monoclinic Ir8As23N (space group Pm) | DFT (r2SCAN) | magnetic moment per formula unit 0.00 μB
tetragonal TiNbO4 (space group P-4m2) | optB88-vdW (remark: another spin order may be lower) | net moment 0.90 μB/formula unit
rhombohedral La2NiCoO6 (space group R-3) | DFT (r2SCAN) | magnetic moment per formula unit 3.0 μB
monoclinic GaMo2O6 (space group Pc) | r²SCAN+U | net magnetic moment per f.u. 0.00 Bohr magnetons
tetragonal Sc2MgGe2 (space group P4/mbm) | DFT (r2SCAN) | total magnetization 0.00 μB per formula unit
monoclinic NiFeO(AsO4) (space group C2/c) | PBE+U | total spin moment per formula unit 0.00 μB
tetragonal CuMnAs | DFT (LDA) | net magnetic moment 0.00 μB per formula unit
trigonal Fe2Ni9Sb (space group P-3m1) | DFT (r2SCAN) | magnetic moment 11.59 μB per formula unit
CdCoPO5 (space group C2) | DFT (r2SCAN) (remark: another spin order may be lower) | magnetic moment per formula unit 1.34 μB
TiVBr6 (space group P-31m) | optPBE-vdW | total magnetization 0.00 μB per formula unit
tetragonal Rb4SiO4 (space group I-4) | DFT (r2SCAN) | total magnetic moment 0.00 μB per formula unit
CoPd (space group C2/m) | DFT (r2SCAN) (remark: another spin order may be lower) | net magnetic moment 2.36 μB per formula unit
tetragonal FePdNiPt (space group P4/mmm) | WC (remark: another spin order may be lower) | total magnetic moment 4.52 μB/formula unit
hexagonal Ba4Nb3O12 (space group P6_3mc) | DFT (r2SCAN) (remark: the magnetic order is undecided) | total magnetic moment 1.00 μB per formula unit
monoclinic MnPtPaO6 (space group C2/c) | DFT (r2SCAN) | magnetic moment 0.00 μB/formula unit
Y2RhPtGa2 (space group Pmn21) | DFT-PBE | magnetic moment per formula unit 0.00 μB
triclinic Pb8Cr7PoO32 (space group P1) | DFT (r2SCAN) | net moment per formula unit 0.00 μB
tetragonal YAl2Ge (space group P4/mmm) | DFT (r2SCAN) | total spin moment per formula unit 0.00 μB
hexagonal Ba3YWAs5 (space group P-62m) | DFT (r2SCAN) | net moment per formula unit 0.00 μB
tetragonal K2MgTiSi2 (space group P-4m2) | DFT (r2SCAN) | net magnetic moment 0.00 μB/formula unit
trigonal FeAlGaF9 (space group P3m1) | HSE03 (remark: another spin order may be lower) | net moment 5.00 μB/formula unit
MoPt2Se6 (space group C2/m) | rev-vdW-DF2 (remark: another spin order may be lower) | net magnetic moment 1.76 μB/formula unit
CuFe3S5 (space group P1) | DFT (r2SCAN) | net moment 0.00 μB/formula unit
hexagonal ScRh3Co3P4 (space group P-6m2) | DFT-PBE | total magnetization 0.00 μB per formula unit
tetragonal Ti5PdSb2 (space group P-4m2) | DFT (r2SCAN) | magnetic moment per formula unit 0.00 μB
trigonal Co7Ni2 (space group P-31m) | DFT (r2SCAN) | total magnetic moment 14.20 μB per formula unit
hexagonal Sc5Pb3 (space group P6_3/mcm) | PBE0 | net magnetic moment 0.00 μB per formula unit
Sc5GaTe4 (space group I4/m) | r²SCAN+rVV10 | total magnetic moment per formula unit 0.00 μB
orthorhombic TiHf2NbO8 (space group Cmm2) | optB88-vdW (remark: another spin order may be lower) | total spin moment per formula unit 0.99 μB
monoclinic NaCuPdO4 (space group P2/m) | DFT (r2SCAN) | magnetic moment per formula unit 0.00 μB
2H-VS2 | r²SCAN+rVV10 (remark: other calculations of this phase find no net moment) | magnetic moment per formula unit 0.97 μB
hexagonal URhSn (space group P-62m) | DFT-PBEsol (remark: other calculations of this phase find no net moment) | total spin moment per formula unit 2.11 μB